Simulation summary

CeMg2ZnIn3 (Fmm2) was studied in GGA-PBE, where its magnetization M equals 0.00 μB/atom.

NbWO2Cl4 (P-1) was studied in r²SCAN+rVV10, where its magnetization M equals 0.00 μB/atom.

double perovskite La2CoFeO6 (P21/c) was studied in r2SCAN meta-GGA, where its magnetization M equals 0.00 μB/atom.

LaP3 (C2/m) was studied in r2SCAN meta-GGA, where its magnetization M equals 0.00 μB/atom.